Calculated properties

AsCuO$_{4}$ (I-4) / DFT-HSE06 / calculated energy gap 2.38 eV
CrNbTe$_{5}$ (P2$_{1}$/m), (010) surface plane, film thickness 9.6 Å / DFT-r2SCAN / calculated energy gap 0.00 eV
Ca5Sn2As6 (Pbam) / DFT-HSE06 / calculated energy gap 0.80 eV
CrS$_{2}$Sn (C2/m) / DFT-HSE06 / calculated energy gap 0.00 eV
LuN$_{2}$OTa (Fmm2) / DFT (LDA) / calculated energy gap 1.17 eV
SiTe (Cmc2$_{1}$) / DFT-HSE06 / calculated energy gap 0.99 eV [measured: SiTe (amorphous): optical gap 1.24 eV (mobility edge to mobility edge transition, pump-probe reflectivity)]
AuCuInPd (Pmmm) / DFT-r2SCAN / calculated energy gap 0.00 eV
CuGa$_{4}$Na$_{3}$O$_{24}$Si$_{8}$ (P2) / DFT-HSE06 / calculated energy gap 3.53 eV